First-principles data

rock-salt InN by PW91 → volume of the conventional unit cell (8 atoms) 103.7 Å³
ZnGaSnSb₃ in C222₁ by r2SCAN+rVV10 → unit-cell volume (Z = 4) 724.1 Å³
VW₂CN₂ in Amm2 by PET-OMat-S (machine-learned potential) → unit-cell volume 119.2 Å³, number of formula units Z 2
LiLuPtGe in F4̄3m by MS1 → volume of the conventional unit cell (16 atoms) 258.7 Å³
Sc4Ag2AuAl in R-3m by SevenNet-0 (machine-learned potential) → volume of the unit cell (hexagonal axes, Z = 3) 477.7 Å³
TiWCu₄ in F4̄3m by PBE → unit cell volume (24 atoms) 320.2 Å³
CuGaC4P2N2 in Cmm2 by PET-OMAD-S (machine-learned potential) → cell volume V (20 atoms) 479.8 Å³, volume per atom 23.99 Å³
KIrO₂ in P6₃/mmc by r2SCAN (remark: doubtful: two programs disagree under PBEsol) → cell volume 103.9 Å³, number of atoms in the cell 8, volume per atom 12.99 Å³
Ge2BiNbO6 in R3 by r2SCAN+rVV10 → conventional cell volume (hexagonal axes, Z = 3) 473.7 Å³
PtSnS in Pca2₁ by r2SCAN → unit-cell volume (Z = 4) 233.9 Å³
AgBiTe in C2/c by HSE12 → volume of the unit cell (Z = 8) 738.0 Å³
AcAg₂BSe₂S₂ in C2 by PBEsol → unit cell volume (Z = 2) 330.9 Å³